Crystal	Symmetry	Case	Theory	Result
calcite-type VBO3	#167	(01-18)-oriented surface, O termination above VBO	r2SCAN+U	offset of occupied surface levels above the VB edge 0.17 eV; isotropic surface stress f (tensile positive) 0.1 N/m
Hf3ZrO8	P-1	(102) surface, ending in 4 O over 2 O	r²SCAN	offset of occupied surface levels above the VB edge 0.23 eV; isotropic surface stress f (tensile positive) 0.2 N/m
BaMoO4	#141	(101)-oriented surface, Ba termination above 2 O	r²SCAN	offset of occupied surface levels above the VB edge 0.15 eV; isotropic surface stress f (tensile positive) 0.3 N/m
tetragonal LaVO4	-	(100)-oriented surface, O termination above LaVO2	r²SCAN	offset of occupied surface levels above the VB edge 0.36 eV; isotropic surface stress f (tensile positive) 0.9 N/m
beta-La2WO6	P212121	(001) surface, ending in O over O and 2 O	r²SCAN	offset of occupied surface levels above the VB edge 0.18 eV; isotropic surface stress f (tensile positive) 0.4 N/m
Y2WO6	#19	(011)-oriented surface, half a plane of O termination above half a plane of O and WO	r²SCAN	offset of occupied surface levels above the VB edge 0.56 eV; isotropic surface stress f (tensile positive) -0.4 N/m
Mg(H2SO4)2(HSO4)2	#14	(001)-oriented surface, O termination above HO (out of HO2), H (out of HO2), O, O, half a plane of S, HO, 2 O (out of HO2), O (out of HO2) and Mg	r2SCAN+rVV10	offset of occupied surface levels above the VB edge 1.16 eV; energy of the lowest unoccupied surface state below the CBM 0.23 eV; isotropic surface stress f (tensile positive) 0.0 N/m
Y2SiO5	P21/c	(010) surface, ending in O over Y2O2	r²SCAN	offset of occupied surface levels above the VB edge 0.42 eV; energy of the lowest unoccupied surface state below the CBM 0.44 eV; isotropic surface stress f (tensile positive) 1.8 N/m